DFT results

La3Ag3Si2Ge in P-6 by PET-OMAD-S (machine-learned potential) → unit-cell volume (9 atoms) 196.7 Å³
Sr6Al3GaAs8 in #1 by r2SCAN meta-GGA → unit-cell volume 486.9 Å³, number of formula units Z 1
PdInGa in P4/nmm by r2SCAN meta-GGA → unit-cell volume 116.8 Å³, number of formula units Z 2, volume per atom 19.46 Å³
BeB2C2 in #58 by HISS → unit-cell volume 73.78 Å³, number of atoms in the cell 10
MgLa2CoO6 in #148 by DFT (PBEsol) → unit-cell volume (hexagonal axes, Z = 3) 337.3 Å³
zincite (ZnO) by PBE+U → unit-cell volume 46.88 Å³, number of formula units Z 2
Y5Co4Al3 in #26 by r2SCAN meta-GGA → unit-cell volume 472.6 Å³, number of atoms in the cell 24, volume per atom 19.69 Å³
LiBiS2 in #166 by r²SCAN+D4 → unit-cell volume (hexagonal axes) 252.9 Å³, number of atoms in the cell 12